Ti28Au12Si2C21 in P-3 by r²SCAN → unit cell volume 795.1 Å³, number of formula units Z 1
Ba2STe in R-3m by LDA → volume of the unit cell (hexagonal axes) 427.1 Å³, number of formula units Z 3
Mg6SSe5 in P3m1 by AM05 → volume of the unit cell 315.6 Å³, number of atoms in the cell 12
CuNbP2 in R-3m by PET-MAD-S 1.6 (machine-learned potential) (remark: doubtful: it relaxed to a cell whose proportions differ from the given one's by over 8%) → volume of the unit cell (hexagonal axes, Z = 3) 186.3 Å³